{"compound": "cubic RbBiO3", "space_group": "Pm-3m", "method": "DFT-PBE", "conventional cell volume [Å³]": 83.70, "number of atoms in the cell": 5}
{"compound": "MgZr2Al", "space_group": "I4/mmm", "method": "TM", "unit cell volume (8 atoms) [Å³]": 160.9}
{"compound": "monoclinic ZnHg3TeSe3", "space_group": "Cm", "method": "PET-OMat-S (machine-learned potential)", "unit-cell volume [Å³]": 484.8, "number of formula units Z": 2}
{"compound": "monoclinic Nb2Mo4IrPt", "space_group": "Pm", "method": "DFT-r2SCAN", "unit cell volume [Å³]": 128.0, "number of atoms in the cell": 8, "volume per atom [Å³]": 16.00}
{"compound": "Cs2SrHgCl6", "space_group": "Fm-3m", "method": "PET-MAD-S 1.6+D3(BJ) (machine-learned potential)", "unit cell volume [Å³]": 1304, "number of atoms in the cell": 40}
{"compound": "tetragonal Cs2AuInBr6", "space_group": "P4/mmm", "method": "optB88-vdW", "cell volume [Å³]": 339.1, "number of atoms in the cell": 10, "volume per atom [Å³]": 33.91}
{"compound": "Cs3Co2(ClO4)Cl6", "space_group": "Amm2", "method": "r2SCAN+U+rVV10", "volume of the unit cell (Z = 2) [Å³]": 795.5, "volume per atom [Å³]": 24.86}
{"compound": "ZrTi5Pd6", "space_group": "Cmmm", "method": "DFT-r2SCAN", "volume of the unit cell (Z = 2) [Å³]": 382.3}
{"compound": "tetragonal Ba4H4At3I", "space_group": "I4mm", "method": "DFT-PBEsol", "volume of the unit cell [Å³]": 684.8, "number of formula units Z": 2}
{"compound": "cubic Na6PbBr8", "space_group": "Fm-3m", "method": "r2SCAN+rVV10", "cell volume [Å³]": 1669, "number of formula units Z": 4}
{"compound": "cubic PbF2", "space_group": "Fm-3m", "method": "DFT-r2SCAN", "cell volume V (Z = 4) [Å³]": 207.5}
{"compound": "B2 FeCo", "space_group": "Pm-3m", "method": "SevenNet-l3i5 (machine-learned potential)", "volume of the unit cell [Å³]": 22.96, "number of formula units Z": 1}